HSE gives PtNiMo2 (Pmm2) a unit cell volume (4 atoms) of 55.77 Å³.
GGA-PBE predicts that α-SnCsBr3 has a conventional cell volume (5 atoms) of 206.5 Å³.
SG4 gives Rh5IrWTa (Amm2) a cell volume V (Z = 2) of 225.8 Å³ and a volume per atom of 14.11 Å³.
HSE predicts that Sc4Co (P-1) has a unit cell volume (Z = 1) of 104.6 Å³ and a volume per atom of 20.92 Å³.
optB88-vdW gives GaCa3O (Pm-3m) a unit cell volume of 108.3 Å³, a number of formula units Z of 1 and a volume per atom of 21.67 Å³.
r2SCAN+D3(BJ) gives GaSbSe2Te (P3m1) a volume of the unit cell (Z = 1) of 129.5 Å³.
r2SCAN+rVV10 predicts that antiperovskite SnNd3N (Pm-3m) has a volume of the conventional unit cell of 123.7 Å³ and a number of formula units Z of 1.
GGA-PBE gives RbCaBr2I (Pmma) a cell volume V of 409.8 Å³ and a number of formula units Z of 2.
SCAN gives beta-B2O3 (Cmc21) a unit-cell volume of 148.7 Å³ and a number of formula units Z of 4.
r²SCAN predicts that AgCrRb2H6 (P-3m1) has a volume of the unit cell of 164.7 Å³, a number of formula units Z of 1 and a volume per atom of 16.47 Å³.
r²SCAN predicts that MnCrV8 (C2/m) has a volume of the conventional unit cell (Z = 2) of 253.6 Å³.
r²SCAN predicts that MoTiN2 (Pnma) has a unit cell volume (Z = 4) of 154.4 Å³.
rVV10 predicts that WO2 (P63/mmc) has a conventional cell volume of 70.49 Å³ and a number of atoms in the cell of 6.
r²SCAN predicts that AlGaFe2 (Pmmm) has a unit cell volume of 207.5 Å³, a number of formula units Z of 4 and a volume per atom of 12.97 Å³.
EAM (force field) predicts that FeCo (Imma) has a volume of the conventional unit cell of 90.86 Å³, a number of atoms in the cell of 8 and a volume per atom of 11.36 Å³.
r²SCAN predicts that RhCoYGe2 (I-4m2) has a unit cell volume of 168.1 Å³, a number of formula units Z of 2 and a volume per atom of 16.81 Å³.
r2SCAN+rVV10 predicts that TiHf2N4 (Pnma) has a cell volume V (Z = 4) of 342.7 Å³ and a volume per atom of 12.24 Å³.
PET-OMAD-S (machine-learned potential) gives HgHfTe2 (R-3m) a cell volume (hexagonal axes, Z = 3) of 405.6 Å³.
r²SCAN predicts that NiPS (Pmn21) has a conventional cell volume of 87.30 Å³ and a number of atoms in the cell of 6.
PET-OMat-S (machine-learned potential) predicts that InAl5N6 (C2/m) has a volume of the unit cell of 222.1 Å³, a number of atoms in the cell of 24 and a volume per atom of 9.252 Å³.
Tersoff (force field) gives GeSi9 (R3m) a unit cell volume (hexagonal axes) of 608.2 Å³ and a number of formula units Z of 3.
r2SCAN+U gives Li4Co3O10P2 (C2) a conventional cell volume (38 atoms) of 416.5 Å³.
HSE predicts that Ir3Rh (Cmmm) has a unit cell volume of 110.8 Å³ and a number of atoms in the cell of 8.
GGA-PBE predicts that A15 Nb3Al (Pm-3n) has a unit-cell volume of 140.2 Å³ and a number of formula units Z of 2.
rev-vdW-DF2 predicts that BiAsSe2S (C2/m) has a unit cell volume of 498.9 Å³, a number of atoms in the cell of 20 and a volume per atom of 24.95 Å³.
PET-MAD-S 1.6 (machine-learned potential) predicts that Zn3Sc (P63/mmc) has a unit-cell volume of 129.0 Å³ and a number of formula units Z of 2.
SevenNet-0 (machine-learned potential) predicts that Li2UO4 (I4/mmm) has a unit cell volume (14 atoms) of 198.7 Å³.
r²SCAN predicts that Cu4Bi2O5 (C2) has a unit cell volume (Z = 2) of 315.5 Å³ and a volume per atom of 14.34 Å³.
revPBE+D3 gives α-FeP4 (P21/c) a unit cell volume of 411.3 Å³ and a number of formula units Z of 6.
PET-OMat-S (machine-learned potential) predicts that α-cristobalite SiO2 has a unit cell volume (12 atoms) of 183.3 Å³ and a volume per atom of 15.27 Å³.
HSE12s gives ZnCuNiSr (R3m) a unit cell volume (hexagonal axes) of 245.7 Å³ and a number of formula units Z of 3.
PET-OMat-S (machine-learned potential) predicts that beta-USi2 (P6/mmm) has a cell volume V of 53.57 Å³ and a number of formula units Z of 1.